Computed values

- Si28.8Al13O20.4N37.8 glass: r2SCAN+rVV10 (remark: a learned potential made the glass; this method failed its lab check; its conductivities tend to be low) thermal conductivity (Allen-Feldman, 600 K) 1.67 W m-1 K-1
- silver-germanium-tellurium-sulfur glass (15 at.% Ag, 9 at.% Ge, 56 at.% Te and 20 at.% S): r2SCAN+rVV10 (remark: a learned potential made the glass; this method failed its lab check; its conductivities tend to be low) thermal conductivity (Allen-Feldman, 100 K) 0.141 W m-1 K-1, thermal conductivity (Allen-Feldman, 150 K) 0.147 W m-1 K-1, thermal conductivity (Allen-Feldman, 200 K) 0.150 W m-1 K-1, thermal conductivity (Allen-Feldman, 250 K) 0.151 W m-1 K-1, thermal conductivity (Allen-Feldman, 400 K) 0.152 W m-1 K-1, thermal conductivity (Allen-Feldman, 500 K) 0.153 W m-1 K-1
- (Zr0.36Si0.35Hf0.23Ti0.06)O2 glass: r2SCAN+rVV10 (remark: a learned potential made the glass; this method failed its lab check; its conductivities tend to be low) thermal conductivity (Allen-Feldman, 100 K) 0.374 W m-1 K-1, thermal conductivity (Allen-Feldman, 150 K) 0.519 W m-1 K-1, thermal conductivity (Allen-Feldman, 200 K) 0.624 W m-1 K-1, thermal conductivity (Allen-Feldman, 250 K) 0.701 W m-1 K-1, thermal conductivity (Allen-Feldman, 400 K) 0.833 W m-1 K-1, thermal conductivity (Allen-Feldman, 500 K) 0.877 W m-1 K-1
- germanium-antimony-tellurium glass (8 at.% Ge, 39 at.% Sb and 53 at.% Te): r2SCAN+rVV10 (remark: a learned potential made the glass; this method failed its lab check; its conductivities tend to be low) thermal conductivity (Allen-Feldman, 100 K) 0.150 W m-1 K-1, thermal conductivity (Allen-Feldman, 150 K) 0.156 W m-1 K-1, thermal conductivity (Allen-Feldman, 200 K) 0.158 W m-1 K-1, thermal conductivity (Allen-Feldman, 250 K) 0.159 W m-1 K-1, thermal conductivity (Allen-Feldman, 400 K) 0.161 W m-1 K-1, thermal conductivity (Allen-Feldman, 500 K) 0.161 W m-1 K-1
- germanium-arsenic-antimony-tellurium glass (31 at.% Ge, 8 at.% As, 23 at.% Sb and 38 at.% Te): r2SCAN+rVV10 (remark: a learned potential made the glass; this method failed its lab check; its conductivities tend to be low) thermal conductivity (Allen-Feldman, 600 K) 0.160 W m-1 K-1
- Sn-Si-Ga-O glass (cation ratio Sn:Si:Ga = 70:21:9): r2SCAN+rVV10 (remark: a learned potential made the glass; this method failed its lab check; its conductivities tend to be low) thermal conductivity (Allen-Feldman, 600 K) 0.751 W m-1 K-1
- germanium-selenium-sulfur glass (32 at.% Ge, 63 at.% Se and 5 at.% S): r2SCAN+rVV10 (remark: a learned potential made the glass; this method failed its lab check; its conductivities tend to be low) thermal conductivity (Allen-Feldman, 600 K) 0.155 W m-1 K-1
- indium-germanium-selenium glass (20 at.% In, 49 at.% Ge and 31 at.% Se): r2SCAN+rVV10 (remark: a learned potential made the glass; this method failed its lab check; its conductivities tend to be low) thermal conductivity (Allen-Feldman, 600 K) 0.248 W m-1 K-1